First-principles data

We ran AMSET without the carriers' screening of phonons (r2SCAN's bands fitted to HSE06's, with spin-orbit coupling) on AlCOSc [R-3m, #166] (temperature: 300, bands: hse06, carriers: holes, doping: 19) and found that its Seebeck coefficient calculated with AMSET at room temperature and a hole concentration of 10¹⁹ cm⁻³ is 304 μV K⁻¹, its (S²σ)_max for hole doping (AMSET, T = 300 K) is 13.1 μW/(cm K²), its maximum p-type power factor along the best axis at room temperature from AMSET is 19.6 μW/(cm K²), its AMSET p-type PF_best/PF_worst at room temperature and the optimal doping for the best axis is 299.1 and its figure of merit zT at room temperature and optimal hole doping, using an assumed value of κ_l is 0.37.